First-principles data

Compound	Symmetry	System	Functional	Result
TiMnPd6	No. 123	-	r²SCAN	K0 175 GPa
HfAu5	Cmmm	(010) surface, 6.0 Å film	r2SCAN+SOC	density of states within about 0.2 eV of the Fermi energy 0.736 states/eV per atom
Sc2Co2Sn	No. 65	-	r²SCAN	Fermi-level DOS including spin-orbit effects 0.43 per eV per atom
Cu2MoO4	No. 70	point defect N_O, under the most favorable growth conditions for the defect	r2SCAN with HSE06 band edges	defect formation energy ΔHD,q (q = 0, EF = EV) 2.69 eV; defect formation energy ΔHD,q (q = -1, EF = EV) 3.59 eV